First-principles data

antifluorite Be₂C was studied in r2SCAN, where its magnetic moment equals 0.00 μB per atom.